DFT results

- orthorhombic CrMoN4 in Pmmn, no. 59: r2SCAN meta-GGA formation energy -0.34 eV/atom
- tetragonal BeGeSb2 in I-42d, no. 122, negative charge carriers (e⁻): r2SCAN + SOC (remark: The undoped crystal's own electrons and holes change the coefficient by 10 μV/K or more up to 10¹⁹ per cm³ at 300 K, up to 10¹⁹ at 600 K and up to 10²⁰ at 900 K, and the second set's often at heavier doping and lower temperature too. Those values, of which some even have their sign reversed, hang on the gap, and on giving electrons and holes the same relaxation time. r2SCAN usually makes a gap too narrow. HSE06 gives these bands a gap of 0.36 eV) highest power factor over relaxation time (with a coefficient of at least 100 microvolt per K, 300 K) 4.1 ×10¹⁰ W/(m K² s), highest power factor over relaxation time (with a coefficient of at least 100 microvolt per K, 600 K) 15 ×10¹⁰ W/(m K² s)
- monoclinic LiPaS4Tl2 in P2/m, no. 10: HSE06 hybrid DFT theoretical band gap 1.76 eV
- monoclinic NiO8P2Sn in P21/m, no. 11: r2SCAN+U isochoric specific heat at 298 K 0.530 J/(g K)